Calculated properties

Within PET-MAD-S 1.6 (machine-learned potential), LiSrP (P6₃/mmc) is found to have a cell volume of 133.4 Å³ and a number of atoms in the cell of 6.

Within r²SCAN, ZnInON (Pmn2₁) is found to have a unit cell volume of 110.3 Å³, a number of formula units Z of 2 and a volume per atom of 13.79 Å³.

Sr₃Rh₈B₆ (Fmmm) was studied in r²SCAN, where its cell volume (Z = 4) equals 950.6 Å³.

Within PET-MAD-S 1.6 (machine-learned potential), CdSiAs2 (R3m) is found to have a unit-cell volume (hexagonal axes, Z = 3) of 299.5 Å³.

Within MACE-MPA-0 (machine-learned potential), La₂NiPdZn (Imm2) is found to have a cell volume V of 220.8 Å³ and a number of formula units Z of 2.

Within r²SCAN, Cs₂FeF₅ (P4/mmm) is found to have a unit cell volume (8 atoms) of 173.5 Å³.

Lu2O3 (Ia-3) was studied in PBE0, where its unit cell volume (Z = 16) equals 1122 Å³.

Within r²SCAN, ZnIn₂GeO₆ (P6̄m2) is found to have a cell volume V (10 atoms) of 119.9 Å³ and a volume per atom of 11.99 Å³.